DFT results

1. TaTiSi in I4/mmm: DFT-HSE06 cell volume V (12 atoms) 185.9 Å³
2. TaNiB2 in Pnma: DFT-r2SCAN unit cell volume (Z = 4) 151.5 Å³
3. Sc2Co3Au4 in Fmmm: DFT-r2SCAN cell volume 574.4 Å³, number of atoms in the cell 36
4. UPd2Si2 in I4/mmm: DFT-r2SCAN unit cell volume 172.0 Å³, number of formula units Z 2, volume per atom 17.20 Å³
5. CaNiSi3 in I4mm: DFT-r2SCAN unit cell volume 159.3 Å³, number of formula units Z 2
6. GeSi5C6 in P-4m2: GFN1-xTB (tight binding) volume of the conventional unit cell (Z = 1) 137.1 Å³
7. Th2In in P63/mmc: DFT-r2SCAN cell volume (Z = 2) 182.4 Å³, volume per atom 30.40 Å³
8. GaAlWO6 in P-421m: PET-MAD-S 1.6 (machine-learned potential) volume of the conventional unit cell 179.8 Å³, number of atoms in the cell 18
9. ordered Hg0.5Zn0.5Se0.5Te0.5 in Pmn21: DFT-PBEsol unit-cell volume (8 atoms) 223.8 Å³, volume per atom 27.97 Å³
10. K4Au4SnPb in C2: DFT-r2SCAN cell volume V (20 atoms) 604.0 Å³, volume per atom 30.20 Å³
11. Cu2ICl in P-4m2: PET-OMAD-S (machine-learned potential) unit-cell volume 89.11 Å³, number of formula units Z 1
12. CuAgZnZrSe4 in C2: PET-OMat-S (machine-learned potential) volume of the conventional unit cell 403.5 Å³, number of atoms in the cell 16
13. HgB2C8N8 in P-3m1: rev-vdW-DF2 volume of the unit cell 314.5 Å³, number of formula units Z 1
14. beta-brass (CuZn) in Pm-3m: r²SCAN+rVV10 cell volume 24.54 Å³, number of atoms in the cell 2
15. Ti4Si3Ge in Cmmm: DFT-PBEsol cell volume 232.1 Å³, number of formula units Z 2, volume per atom 14.51 Å³
16. KBC in P63/mmc: DFT-r2SCAN volume of the conventional unit cell (Z = 2) 69.11 Å³, volume per atom 11.52 Å³
17. LiCoFe4O8 in R3m: r²SCAN+U unit-cell volume (hexagonal axes) 431.3 Å³, number of formula units Z 3
18. Be4P2Te in I-4m2: DFT-HSE06 volume of the unit cell 216.3 Å³, number of atoms in the cell 14
19. CdZn4Te5 in P3m1: r²SCAN+rVV10 cell volume V 587.0 Å³, number of formula units Z 2
20. Co2ZrIn in Fm-3m: DFT-PBE unit cell volume (Z = 4) 247.4 Å³
21. Zr4N4At3Br in Fmm2: HSE06+D3(BJ) cell volume 1124 Å³, number of atoms in the cell 48
22. SrRh2Ge2 in I4/mmm: DFT-PBEsol unit cell volume (10 atoms) 186.0 Å³
23. Tl2UPuSe4 in P2/m: r²SCAN+rVV10 unit-cell volume (Z = 1) 240.1 Å³
24. Ta5W in Cmmm: DFT-PBEsol cell volume V (Z = 2) 207.2 Å³, volume per atom 17.27 Å³